We ran r²SCAN+rVV10 on AlPoBr in No. 14 and found that its V$_{zz}$ at the Al nucleus is -0.72 ×10²¹ V/m², its η$_Q$(Al) is 0.92, its magnitude of the Al quadrupole coupling constant is 2.54 MHz, its highest ν$_{NQR}$(Al) is 0.680 MHz, its V$_{zz}$ at the Po nucleus is -22.9 ×10²¹ V/m² and its η$_Q$(Po) is 0.81. We ran r2SCAN meta-GGA on CrFeCoGe in Imm2 and found that its V$_{zz}$ at the Cr nucleus is 0.94 ×10²¹ V/m², its η$_Q$(Cr) is 0.03, its magnitude of the Cr quadrupole coupling constant is 3.40 MHz, its highest ν$_{NQR}$(Cr) is 1.70 MHz, its V$_{zz}$ at the Fe nucleus is -1.07 ×10²¹ V/m² and its η$_Q$(Fe) is 0.69. We ran r²SCAN+U on RbCuPdF5 in Pnma and found that its V$_{zz}$ at the Rb nucleus is -3.95 ×10²¹ V/m², its η$_Q$(Rb) is 0.13, its magnitude of the Rb quadrupole coupling constant is 12.8 MHz, its highest ν$_{NQR}$(Rb) is 6.40 MHz, its V$_{zz}$ at the Cu nucleus is -25.8 ×10²¹ V/m² and its η$_Q$(Cu) is 0.11. When Os$_4$NdP$_{12}$ skutterudite is calculated with r2SCAN meta-GGA, the V$_{zz}$ at the Nd nucleus is 0.00 ×10²¹ V/m², the V$_{zz}$ at the P nucleus is -5.67 ×10²¹ V/m² and the η$_Q$(P) is 0.59. When AlZnNiCo in No. 99 is calculated with r2SCAN meta-GGA, the V$_{zz}$ at the Co nucleus is 1.50 ×10²¹ V/m², the η$_Q$(Co) is 0.00, the magnitude of the Co quadrupole coupling constant is 15.3 MHz, the highest ν$_{NQR}$(Co) is 3.27 MHz, the V$_{zz}$ at the Ni nucleus is -0.11 ×10²¹ V/m² and the η$_Q$(Ni) is 0.00. When Ni$_5$Mg$_7$Ca in No. 44 is calculated with r2SCAN meta-GGA, the V$_{zz}$ at the Ca nucleus is 0.39 ×10²¹ V/m², the η$_Q$(Ca) is 0.88, the magnitude of the Ca quadrupole coupling constant is 0.389 MHz and the highest ν$_{NQR}$(Ca) is 0.076 MHz. When CuPt$_3$B in No. 12 is calculated with r2SCAN meta-GGA, the V$_{zz}$ at the Cu nucleus is 2.16 ×10²¹ V/m², the η$_Q$(Cu) is 0.17, the magnitude of the Cu quadrupole coupling constant is 11.5 MHz, the highest ν$_{NQR}$(Cu) is 5.76 MHz and the η$_Q$(B) is 0.19. When AlFeCr in No. 107 is calculated with r2SCAN meta-GGA, the V$_{zz}$ at the Cr nucleus is -2.11 ×10²¹ V/m², the η$_Q$(Cr) is 0.60, the magnitude of the Cr quadrupole coupling constant is 7.65 MHz, the highest ν$_{NQR}$(Cr) is 4.05 MHz, the V$_{zz}$ at the Fe nucleus is -3.58 ×10²¹ V/m² and the η$_Q$(Fe) is 0.45.